Calculated properties

According to HSE06+D3(BJ), FIO2 [Cc] (remark: doubtful: it relaxed to a cell whose proportions differ from the given one's by over 8%) has a lowest zone-center optical phonon frequency (negative if imaginary) of 85.86 1/cm.
At the PET-OMat-S (machine-learned potential) level, AgGaTe2 [I-42d] (-3% biaxial strain in the (110) plane) shows a lowest zone-center optical phonon frequency (negative if imaginary) of 24.35 1/cm.
At the SevenNet-l3i5 (machine-learned potential) level, SrTaNO2 [P4mm] shows a lowest zone-center optical phonon frequency (negative if imaginary) of 94.42 1/cm.
At the r²SCAN level, AlInO7Si2 [C2] shows a lowest zone-center optical phonon frequency (negative if imaginary) of 58.75 1/cm, an ε∞ (isotropic average) of 3.125 and a direction-averaged n(0) of 1.768.
According to SevenNet-0 (machine-learned potential), TaNbGe [Fmmm] (-2% uniaxial strain along [001]) has a lowest zone-center optical phonon frequency (negative if imaginary) of 64.98 1/cm.
At the r²SCAN+D4 level, Cs3KLi2P2 [Pm] (+3.38% shear strain between [001] and [010]) shows a lowest zone-center optical phonon frequency (negative if imaginary) of 38.83 1/cm, an ε∞ (isotropic average) of 5.480 and a direction-averaged n(0) of 2.341.
According to r²SCAN, RuTa3 [Immm] has a lowest zone-center optical phonon frequency (negative if imaginary) of 130.1 1/cm.
At the r²SCAN level, Ga2Se2Te [I41md] (+3% biaxial strain in the (100) plane) shows a lowest zone-center optical phonon frequency (negative if imaginary) of 40.58 1/cm, an ε∞ (isotropic average) of 6.022 and a direction-averaged n(0) of 2.454.
According to r²SCAN, TaW5 [Cmmm] (-1.2% uniaxial strain along [001]) has a lowest zone-center optical phonon frequency (negative if imaginary) of 152.8 1/cm.
At the HSE level, Ir2B [Pnnm] shows a lowest zone-center optical phonon frequency (negative if imaginary) of -74.97 1/cm.
At the rVV10 level, kawazulite (Bi2SeTe2) (+3% uniaxial strain along [1-100], other dimensions held) shows a lowest zone-center optical phonon frequency (negative if imaginary) of 33.29 1/cm.
According to r²SCAN, L12 Fe3Pt [Pm-3m] (-2.4% biaxial strain in the (110) plane) has a lowest zone-center optical phonon frequency (negative if imaginary) of 120.3 1/cm.
At the HSE level, Pb3SeTe2 [Immm] (on the lattice of Ba3SeTe2) shows a lowest zone-center optical phonon frequency (negative if imaginary) of -84.61 1/cm.
At the sX-LDA level, B3 BeS (+1% biaxial strain in the (110) plane) shows a lowest zone-center optical phonon frequency (negative if imaginary) of 574.2 1/cm.
According to HSE, CaGa2Pd2Sr [P-3m1] (on the lattice of SrCaAu2Ga2) has a lowest zone-center optical phonon frequency (negative if imaginary) of 56.51 1/cm.
According to SevenNet-0 (machine-learned potential), wolframite-type ScTaO4 [P2/c] (+1.5% biaxial strain in the (010) plane) has a lowest zone-center optical phonon frequency (negative if imaginary) of 95.88 1/cm.
At the GGA-PBEsol level, GaNSn3 [Cmcm] shows a lowest zone-center optical phonon frequency (negative if imaginary) of -198.3 1/cm.
At the rVV10 level, CdSeSnTe [Amm2] shows a lowest zone-center optical phonon frequency (negative if imaginary) of 18.47 1/cm.
At the GGA-PBEsol level, Mo3Nb2Ti [P4/mmm] shows a lowest zone-center optical phonon frequency (negative if imaginary) of 64.47 1/cm, an ab-plane electron-phonon resistivity at 300 K of 11.12 μΩ-cm, a 300 K lattice-scattering resistivity along c of 13.19 μΩ-cm, an electron-phonon coupling constant λ of 0.629 and a mean free path of electrons at 300 K of 5.791 nm.
According to GGA-PBEsol, HgBiOSe [C2] has a lowest zone-center optical phonon frequency (negative if imaginary) of 22.45 1/cm and a direction-averaged n(0) of 3.501.
At the SevenNet-0 (machine-learned potential) level, ordered In0.25Ga0.75N [R3m] (+2.25% shear strain between [1-100] and [11-20]) shows a lowest zone-center optical phonon frequency (negative if imaginary) of 76.29 1/cm.
According to DFT-LDA, tetragonal CHN [I4mm] (at 2 GPa) has a lowest zone-center optical phonon frequency (negative if imaginary) of 306.1 1/cm.
According to PET-MAD-S 1.6 (machine-learned potential), BaGa3In [I-4m2] has a lowest zone-center optical phonon frequency (negative if imaginary) of 62.05 1/cm.
According to r²SCAN, VMnIrNi [Pmmm] (-1% uniaxial strain along [100]) (remark: doubtful) has a lowest zone-center optical phonon frequency (negative if imaginary) of 158.7 1/cm.